Computed values

Task: estimate the r2SCAN result for Ga5AgSe4S4 [P-42m] (at a temperature of 600 K).
Answer: κL along a in a single 100 nm grain 1.4 W/m-K, grain-interior phonon thermal conductivity parallel to b at 100 nm grain size 1.4 W/m-K and κL along c in a single 100 nm grain 0.37 W/m-K

Task: estimate the r2SCAN result for La2ScPt4Ge3 [P-4m2] (remark: metallic, and in good metals electrons carry most of the heat).
Answer: Pugh's ductility index (B/G) 4.98, vl 3.78 km s⁻¹, transverse wave speed cT 1.50 km s⁻¹, mean sound speed 1.70 km s⁻¹, Debye characteristic temperature 186 K and minimum lattice thermal conductivity 0.51 W/m-K

Q: What does r²SCAN+rVV10 give for Sn4As3 [R-3m]?
A: The 450 nm reflectance is 77 %, the 550 nm reflectance is 77 %, the 633 nm reflectance is 73 % and the 650 nm reflectance is 74 %.

Task: estimate the r²SCAN+U result for Ca2CoF6 [P21/c] (at 300 K).
Answer: κL along a in a single 100 nm grain 2.2 W/m-K, grain-interior phonon thermal conductivity parallel to b at 100 nm grain size 2.2 W/m-K and κL along c in a single 100 nm grain 1.6 W/m-K

Task: estimate the r2SCAN result for SnBa2O2Se2 [I4/mmm].
Answer: bulk modulus 51.4 GPa

Q: What does r²SCAN+U give for Ba2MnP2O8 [P2_1/c]?
A: The effective mass of electrons is 0.52 mₑ.

Task: estimate the r²SCAN+rVV10 result for I4/mmm BaO2(001) on P-3m1 ZrSe2(0001).
Answer: ideal work of separation (W_sep) 0.37 J/m2, minimum distance across the interface d_min 2.92 Å and interfacial dipole -0.82 eV

Q: What does r²SCAN+U give for cubic strontium nickelate?
A: The unscreened plasma energy of the conduction electrons is 3.63 eV, the lowest-energy plasmon is 3.99 eV, the spectral width of the transmission window above the plasmon is 0.00 eV, the negative of the ratio of the real to the imaginary part of the permittivity at 633 nm is 0.54, the solar energy absorption of an opaque layer is 48 % and the VLT (10 nm film) is 64 %.

Q: What does r2SCAN give for Zn4TiZr5 (101) [P4/mmm] (terminated by ZrZn over ZrZn and ZrTi)?
A: The direction-averaged surface stress (tensile positive) is 2.3 N/m.

Task: estimate the r²SCAN+rVV10 and r²SCAN result for BiAgO2 [P2_1/m].
Answer: Fröhlich polaron constant α of conduction electrons 1.51, conduction-band polaron binding energy 62 meV, polaron mass for electrons 0.61 mₑ, hole polaron coupling constant (Froehlich alpha) 2.64, hole polaron binding energy 111 meV and h⁺ polaron eff. mass 2.4 mₑ

Task: estimate the r2SCAN result for La2CF [R-3m].
Answer: formation energy per atom -1.67 eV per atom

Q: What does r2SCAN give for Cr2MnMgSe6 [R3]?
A: The local magnetic moment on Mn is 3.47 μ_B.